Simulation summary

[LDA] intermetallic BaCuSn in P-6m2: ΔEf = -0.4 eV atom⁻¹
[r²SCAN] rhodium gallium antimonide (Rh3GaSb) in P3m1: ΔEf = -0.4 eV atom⁻¹
[HSE] barium scandium bismuth nitride (Ba2ScBiN6) in P4/mmm, 1/1 SL: ΔEf = 0.8 eV atom⁻¹
[HSE] Pb2SnHgSe4 in P2/m (remark: doubtful: it includes the strain energy of another functional's geometry): ΔEf = -0.4 eV atom⁻¹
[GGA-PBEsol] RbCsAg3AuP2 in Cm: ΔEf = -0.2 eV atom⁻¹
[r²SCAN] scandium platinum gallium germanide (Sc2Pt2GaGe3) in Cm: ΔEf = -0.8 eV atom⁻¹
[rSCAN] MnCo2Pb in Fm-3m: ΔEf = 0.1 eV atom⁻¹
[LDA] HfSnPtSe6 in R3 (remark: doubtful: it includes the strain energy of another functional's geometry): ΔEf = -0.6 eV atom⁻¹
[HSE] SrPtSb-type BaPtAs: ΔEf = -1.1 eV atom⁻¹
[GGA-PBEsol] barium lead zirconium oxide (BaPbZr2O6) in Imm2: ΔEf = -3.0 eV atom⁻¹
[r²SCAN] calcium rhodium tin germanide (Ca2RhSnGe) in C2/m: ΔEf = -0.8 eV atom⁻¹
[r2SCAN+rVV10] K2ZnSbH in P2_1/m: ΔEf = -0.4 eV atom⁻¹
[r²SCAN] YNiPt2 in P4/mmm: ΔEf = -0.8 eV atom⁻¹
[r2SCAN+rVV10] In2TeS5 in P-1: ΔEf = -0.4 eV atom⁻¹
[HSE] Sc4ZrAg in P4/mmm (remark: doubtful: it includes the strain energy of another functional's geometry): ΔEf = -0.1 eV atom⁻¹
[r²SCAN] intermetallic La2MgNi2 in Immm: ΔEf = -0.2 eV atom⁻¹